We ran r2SCAN meta-GGA on MgB2N2 in R-3m (carriers: holes, per-atom: 0.05) and found that its r2SCAN T_c for p-type doping of 0.05 holes per atom is 3.6 K, its anisotropic T_c at a doping of 0.05 holes per atom (r2SCAN) is 3.8 K, its r2SCAN λ_ep at a hole doping of 0.05 h⁺/atom is 0.41 and its r2SCAN logarithmically averaged phonon energy ħω_log at a doping of 0.05 holes per atom is 66.4 meV.